With DFT (PBEsol), we obtain for ZnTe in F-43m a conventional cell volume (8 atoms) of 223.0 Å³.
With DFT (PBEsol), we obtain for Co₂Ta in #227 a unit cell volume (24 atoms) of 294.5 Å³.
Calculations on beryllium telluride in #216 with PBE+D3(BJ)+SOC yield a volume of the conventional unit cell of 176.8 Å³ and a number of atoms in the cell of 8.
Calculations on SnNi in #191 with HSE03 yield a volume of the conventional unit cell of 101.8 Å³ and a number of formula units Z of 3.
With DFT (PBEsol), we obtain for Cu₃Pd₃Si₂ in #47 a unit-cell volume of 102.2 Å³ and a number of formula units Z of 1.
With mBEEF, we obtain for Al₃RhCo₂ in #123 a unit-cell volume of 70.94 Å³, a number of atoms in the cell of 6 and a volume per atom of 11.82 Å³.
With r2SCAN meta-GGA, we obtain for ScPt₂CuO₆ in #2 a unit cell volume of 223.8 Å³, a number of formula units Z of 2 and a volume per atom of 11.19 Å³.
With r2SCAN+rVV10, we obtain for CaLiCl₃ in #161 a unit cell volume (hexagonal axes) of 684.6 Å³, a number of atoms in the cell of 30 and a volume per atom of 22.82 Å³.
Calculations on B2 MgAu in #221 with DFT (PBEsol) yield a cell volume (Z = 1) of 34.49 Å³.
Calculations on YC3N5 in P1 with r2SCAN+rVV10 yield a unit cell volume of 636.8 Å³ and a number of formula units Z of 5.
Calculations on BST50 in #44 with BLYP yield a volume of the unit cell (20 atoms) of 268.2 Å³ and a volume per atom of 13.41 Å³.
Calculations on MgCdGe2As4 in I-4 with DFT (PBEsol) yield a volume of the conventional unit cell of 396.1 Å³ and a number of atoms in the cell of 16.